First-principles data

According to PBE, NaCu2Ge (R-3m) has a magnetization M of 0.0 μB per atom. According to HSE06, LiNbO3-type zinc metagermanate (R3c) has a calculated band gap of 3.7 eV.